## bixbyite indium oxide (Ia-3), (Hf_In–O_i) defect complex
PBE0 results
binding energy (positive if they attract) (Hf_In(+1) + O_i(+1) → Hf_In–O_i(+2)): -0.10 eV
binding energy (positive if they attract) (Hf_In(+1) + O_i(0) → Hf_In–O_i(+1)): 0.64 eV
binding energy (positive if they attract) (Hf_In(+1) + O_i(-2) → Hf_In–O_i(-1)): 1.43 eV

## rhombohedral lanthanum aluminate, (Hf_Al–Vac_La) defect complex
PBE0 results
binding energy (positive if they attract) (Hf_Al(+1) + v_La(-2) → Hf_Al–v_La(-1)): 0.70 eV
binding energy (positive if they attract) (Hf_Al(+1) + v_La(-3) → Hf_Al–v_La(-2)): 0.78 eV